| formula | symmetry | case | functional | heat of mixing [meV atom⁻¹] | ΔH_mix/[x(1 − x)] [eV per shared site] | calculated density [g/cm3] | deviation from Vegard's law, (V − V_Vegard)/V_Vegard [%] |
|---|---|---|---|---|---|---|---|
| Zr0.5Al0.5B2 | P6/mmm | random solid solution | r2SCAN | 79.8 | 0.957 | 4.70 | 1.8 |